* Zn3Ga2Cr12S24 (I-4m2): DFT-HSE06 calculated energy band gap 1.73 eV
* L12-ordered Cu₃Ag, T = 600 K: DFT-r2SCAN upper cut-off frequency enclosing 50% of the integrated spectral thermal conductivity κ(ω) 74 cm⁻¹, upper cut-off frequency enclosing 90% of the integrated spectral thermal conductivity κ(ω) 154 cm⁻¹
* La₂Ni₃AgSn₄ (P-4m2, tetragonal): DFT-r2SCAN Drude plasma energy ħΩ_p 4.39 eV, square root of the mean-square Fermi velocity 5.69 ×10⁵ m/s, product of resistivity and mean free path 15.0 ×10⁻¹⁶ Ω m², smallest principal plasma frequency 3.79 eV, maximum plasma energy ħω_p 4.65 eV, ρλ along the most favorable axis 13.1 ×10⁻¹⁶ Ω m²
* Cs₂LiPuF₆ (Fm-3m, cubic): DFT-r2SCAN saturation magnetization 0.33 T